Computed values

[r2SCAN+U] Ca3Mo2O7 (space group Cc): absolute ratio of negative- to positive-Grüneisen mode contributions to thermal expansion at 300 K, calculated with r²SCAN+U = 1 %, average linear thermal expansivity at T = 300 K from a full QHA calculation with r2SCAN+U = 7.8 ×10⁻⁶ K⁻¹